With r²SCAN, we obtain for Ga2InMn2 (Cmmm) (remark: not the ground state; doubtful) a unit cell volume of 169.2 Å³ and a number of atoms in the cell of 10.